Calculated properties

Sr2Ca(BO3)2 [C2/m] by r²SCAN → electron polaron coupling constant α 3.18, polaronic binding energy of a conduction electron 177 meV, electron polaron mass 1.2 m0, Frohlich coupling strength for holes 6.07, average longitudinal optical (LO) phonon energy 53 meV